Calculated properties

Within r²SCAN, BaCu₃Ga [Imma] is found to have a reflectance at 450 nm of 51 %, a reflectance at 550 nm of 56 %, a reflectance at 633 nm of 58 % and a reflectance at 650 nm of 59 %.
NbW₆Mo [P4/mmm] was studied in r²SCAN, where its reflectance at 450 nm equals 53 %, its reflectance at 550 nm equals 56 %, its reflectance at 633 nm equals 58 % and its reflectance at 650 nm equals 58 %.
ThBi₂ [P4/nmm] was studied in r2SCAN+rVV10, where its reflectance at 450 nm equals 50 %, its reflectance at 550 nm equals 49 %, its reflectance at 633 nm equals 45 % and its reflectance at 650 nm equals 44 %.
Within r²SCAN, Y3Pt8Ag [R3m] is found to have a reflectance at 450 nm of 61 %, a reflectance at 550 nm of 59 %, a reflectance at 633 nm of 52 % and a reflectance at 650 nm of 51 %.
Within r²SCAN, Ti₂TaPb [P4/mmm] is found to have a reflectance at 450 nm of 54 %, a reflectance at 550 nm of 50 %, a reflectance at 633 nm of 49 % and a reflectance at 650 nm of 50 %.
ErMn₂Si₂ [I4/mmm] was studied in r²SCAN, where its reflectance at 450 nm equals 47 %, its reflectance at 550 nm equals 48 %, its reflectance at 633 nm equals 50 % and its reflectance at 650 nm equals 51 %.
Dy₂OsB₆ [Pbam] was studied in r²SCAN, where its reflectance at 450 nm equals 45 %, its reflectance at 550 nm equals 44 %, its reflectance at 633 nm equals 44 % and its reflectance at 650 nm equals 44 %.
Ta3AlN [Cmcm] was studied in r²SCAN, where its reflectance at 450 nm equals 51 %, its reflectance at 550 nm equals 54 %, its reflectance at 633 nm equals 56 % and its reflectance at 650 nm equals 56 %.
PaH₂Te [Pmmn] was studied in r²SCAN, where its reflectance at 450 nm equals 44 %, its reflectance at 550 nm equals 40 %, its reflectance at 633 nm equals 37 % and its reflectance at 650 nm equals 36 %.
CaCuZnGa₂ [I-4m2] was studied in r²SCAN, where its reflectance at 450 nm equals 46 %, its reflectance at 550 nm equals 57 %, its reflectance at 633 nm equals 61 % and its reflectance at 650 nm equals 61 %.
Within r²SCAN, SrGaGe₃ [P2₁/m] is found to have a reflectance at 450 nm of 48 %, a reflectance at 550 nm of 46 %, a reflectance at 633 nm of 44 % and a reflectance at 650 nm of 44 %.
Within r²SCAN, Lu₃Cu₄Si₄ [Immm] is found to have a reflectance at 450 nm of 48 %, a reflectance at 550 nm of 47 %, a reflectance at 633 nm of 50 % and a reflectance at 650 nm of 50 %.
Within r²SCAN, V₄GaC₂Sb [P-6m2] is found to have a reflectance at 450 nm of 47 %, a reflectance at 550 nm of 58 %, a reflectance at 633 nm of 53 % and a reflectance at 650 nm of 54 %.
Within r2SCAN+rVV10, La₆YTe₈ [Fm-3m] is found to have a reflectance at 450 nm of 26 %, a reflectance at 550 nm of 13 %, a reflectance at 633 nm of 16 % and a reflectance at 650 nm of 16 %.
BaSrGe3 [Cmmm] was studied in r²SCAN, where its reflectance at 450 nm equals 37 %, its reflectance at 550 nm equals 37 %, its reflectance at 633 nm equals 37 % and its reflectance at 650 nm equals 38 %.
Within r²SCAN, LaGa₂Al₂ [P4/nmm] is found to have a reflectance at 450 nm of 62 %, a reflectance at 550 nm of 59 %, a reflectance at 633 nm of 61 % and a reflectance at 650 nm of 61 %.
Within r²SCAN, Ba2SrPt9 [R-3m] is found to have a reflectance at 450 nm of 52 %, a reflectance at 550 nm of 56 %, a reflectance at 633 nm of 60 % and a reflectance at 650 nm of 60 %.
Within r²SCAN, RhPt₃Zn [Cmcm] is found to have a reflectance at 450 nm of 66 %, a reflectance at 550 nm of 69 %, a reflectance at 633 nm of 70 % and a reflectance at 650 nm of 70 %.
La₅BiS₄ [C2/m] was studied in r2SCAN+rVV10, where its reflectance at 450 nm equals 25 %, its reflectance at 550 nm equals 22 %, its reflectance at 633 nm equals 18 % and its reflectance at 650 nm equals 20 %.
Hf3Fe2In [P4/mmm] was studied in r²SCAN, where its reflectance at 450 nm equals 52 %, its reflectance at 550 nm equals 50 %, its reflectance at 633 nm equals 50 % and its reflectance at 650 nm equals 50 %.
MnRh₂Ir [I4/mmm] was studied in r²SCAN, where its reflectance at 450 nm equals 69 %, its reflectance at 550 nm equals 68 %, its reflectance at 633 nm equals 70 % and its reflectance at 650 nm equals 70 %.
Within r²SCAN, Y3IrPt2In2Sn [Amm2] is found to have a reflectance at 450 nm of 50 %, a reflectance at 550 nm of 47 %, a reflectance at 633 nm of 45 % and a reflectance at 650 nm of 43 %.
Zr₅Ga₂Bi₂ [Cmce] was studied in r²SCAN, where its reflectance at 450 nm equals 41 %, its reflectance at 550 nm equals 45 %, its reflectance at 633 nm equals 47 % and its reflectance at 650 nm equals 47 %.
La₂Pd₃ZnAs₄ [P-4m2] was studied in r²SCAN, where its reflectance at 450 nm equals 48 %, its reflectance at 550 nm equals 47 %, its reflectance at 633 nm equals 44 % and its reflectance at 650 nm equals 44 %.
Y₂NiGe₆ [Cmmm] was studied in r²SCAN, where its reflectance at 450 nm equals 51 %, its reflectance at 550 nm equals 57 %, its reflectance at 633 nm equals 59 % and its reflectance at 650 nm equals 59 %.
Within r²SCAN, Ca₃Mg₇Cu₂ [R-3m] is found to have a reflectance at 450 nm of 67 %, a reflectance at 550 nm of 76 %, a reflectance at 633 nm of 82 % and a reflectance at 650 nm of 83 %.
Within r²SCAN, Ba₃InAlGe₂ [Imm2] is found to have a reflectance at 450 nm of 45 %, a reflectance at 550 nm of 43 %, a reflectance at 633 nm of 42 % and a reflectance at 650 nm of 43 %.
Within r2SCAN+U, BaLa₂Mn₂O₇ [I4/mmm] is found to have a reflectance at 450 nm of 9 %, a reflectance at 550 nm of 9 %, a reflectance at 633 nm of 15 % and a reflectance at 650 nm of 16 %.
CuGa₄Al [I4/mcm] was studied in r²SCAN, where its reflectance at 450 nm equals 83 %, its reflectance at 550 nm equals 82 %, its reflectance at 633 nm equals 81 % and its reflectance at 650 nm equals 81 %.
Within r²SCAN, PdPtBi [C2/m] is found to have a reflectance at 450 nm of 54 %, a reflectance at 550 nm of 59 %, a reflectance at 633 nm of 63 % and a reflectance at 650 nm of 64 %.
La₃Pt₇Au₂ [R-3m] was studied in r²SCAN, where its reflectance at 450 nm equals 52 %, its reflectance at 550 nm equals 58 %, its reflectance at 633 nm equals 58 % and its reflectance at 650 nm equals 58 %.
Within r²SCAN, Ca₂LaGaO [P4/mmm] is found to have a reflectance at 450 nm of 45 %, a reflectance at 550 nm of 45 %, a reflectance at 633 nm of 45 % and a reflectance at 650 nm of 45 %.